Tl2S in P-3m1 | r²SCAN | unit-cell volume: 95.51 Å³ | number of atoms in the cell: 3